We ran r2SCAN and r2SCAN+rVV10 on CaHPO4·2H2O in #9 and found that its refractive index n for polarisation along θ = 27° from z, φ = 180° from x is 1.568, its refractive index n for polarisation along θ = 63° from z, φ = 0° from x is 1.572 and its refractive index for light polarized along the b axis is 1.579. Experiment gives it a refractive index of 1.5 (brushite, at 589 nm).

We ran r²SCAN on BiS2 in P21 and found that its refractive index for light polarized along the b axis is 3.386, its nz is 3.402 and its refractive index for light polarized along the a axis is 3.625.

When CdZn4Te4S in #44 is calculated with r²SCAN, the refractive index for light polarized along the a axis is 2.727, the refractive index for light polarized along the b axis is 2.703 and the n (E ∥ c) is 2.728.

We ran r²SCAN on Cu2Al2TeSe3 in #5 and found that its refractive index for light polarized along the b axis is 2.724.

When MgCd4Te5 in #119 is calculated with r2SCAN and r2SCAN+rVV10, the n (E ⊥ c) is 2.622 and the n (E ∥ c) is 2.602.

When In3ZrF7 in #1 is calculated with r2SCAN and r2SCAN+rVV10, the refractive index n for polarisation along θ = 54° from z, φ = 85° from x is 1.913, the refractive index n for polarisation along θ = 49° from z, φ = −43° from x is 2.037 and the refractive index n for polarisation along θ = 61° from z, φ = −161° from x is 2.105.

We ran r²SCAN on diindium tritelluride in #109 and found that its n (E ⊥ c) is 2.603 and its n (E ∥ c) is 2.493.

When PKU-5 (Al4B6O15) is calculated with r²SCAN, the n (E ⊥ c) is 1.587 and the n (E ∥ c) is 1.647.